formula  symmetry  system  method  result  experimental value
(010)-oriented Ga2AlBAs4 surface  Cm, No. 8  t_film = 3.8 Å  r2SCAN  surface electron affinity χ 3.8 eV  -
(10-10)-oriented BiRuSbO6 surface  P-31c, No. 163  terminated by Sb (out of RuSb), with half a plane of O, half a plane of O, Ru (out of RuSb) and Bi2O4 beneath, from the bulk band edges  r2SCAN  surface electron affinity χ 5.0 eV  -
(001)-oriented SnSO4 surface  P-1, No. 2  terminated by half a plane of O, with S beneath, from the bulk band edges  HSE06  surface electron affinity χ 2.5 eV  -
Na2Li2PbSb2  -  (10-11) surface slab, ~8 Å thick, indexed on the ordered crystal's axes  HSEsol  electron affinity χ 3.2 eV  -
Ba2Y3Si2O8F5  Pba2  (100) surface, ending in F over O, from the bulk band edges  HSE06  surface electron affinity χ 0.8 eV  -
(110)-oriented rutile SnO2 surface  -  O-terminated, with Sn2O2 beneath, from the bulk band edges  r2SCAN  surface electron affinity χ 6.5 eV  SnO2 (P42/mnm): surface electron affinity 4.8 eV
(102)-oriented BiAuOTe surface  P4/nmm, No. 129  AuO-terminated, with Te beneath, from the bulk band edges  r2SCAN  surface electron affinity χ 4.3 eV  -
GdY15O24  C2  (001) surface, ending in YO2 over O, 2 Y, O, YO2, YO3 and GdY, from the bulk band edges  HSE06  surface electron affinity χ 0.3 eV  -